fluorite-type SnO<sub>2</sub>
functional: MACE-MPA-0 (machine-learned potential)
energy relative to the rutile structure: 216.8 meV/atom

fcc Pd
functional: DFT (PBEsol)
lattice constant a: 3.873 Å
density: 12.17 g/cm³
mean distance to the nearest neighbour: 2.739 Å
mean distance from Pd to its 12 nearest neighbours: 2.739 Å
lab value: a = 3.888 Å (fcc), density = 12 g/cm³ (near STP)